Calculations on HfSe3 on SiH with r2SCAN+rVV10 yield an E_bind of 9.70 meV Å⁻², a d_interlayer of 2.78 Å and an interface dipole Δ of -0.0422 eV. With r2SCAN+rVV10, we obtain for the 2D heterostructure ZrSe2/ZrSeS an E_bind of 13.6 meV Å⁻², a d_interlayer of 3.34 Å and an interface dipole Δ of 0.000897 eV. With r2SCAN+rVV10, we obtain for the 2D heterostructure SnS/PtSe2 an E_bind of 19.6 meV Å⁻², a d_interlayer of 3.27 Å and an interface dipole Δ of -0.259 eV. Calculations on the 2D heterostructure MoxW1−xSe2 (x = 0.5)/SnS2 with r2SCAN+rVV10 yield an E_bind of 14.82 meV Å⁻², a d_interlayer of 3.456 Å and an interface dipole Δ of -0.025 eV.